Calculated properties

Within r2SCAN, PbGe in Pmma (on the lattice of SnGe) is found to have a mean distance to the nearest neighbour of 2.572 Å and a mean distance from the Pb site to its 4 nearest neighbours of 2.753 Å.

Within HSE06, Na2SeCl2Br4 in I4/m is found to have a calculated band gap of 3.00 eV.